Calculated properties

DFT (r2SCAN) predicts that K3VO4 (space group I-42m) has a unit cell volume (16 atoms) of 296.3 Å³ and a volume per atom of 18.52 Å³.

PET-OMat-S (machine-learned potential) predicts that Co3InSnS2 (space group R-3m) has a unit cell volume (hexagonal axes) of 330.4 Å³ and a number of atoms in the cell of 21.

PET-OMAD-S (machine-learned potential) gives K3RbAuBr2Cl (space group Pm) a unit cell volume (Z = 1) of 283.8 Å³.

DFT (r2SCAN) predicts that CsNa2HSe2 (space group I4mm) has a unit cell volume (12 atoms) of 327.8 Å³.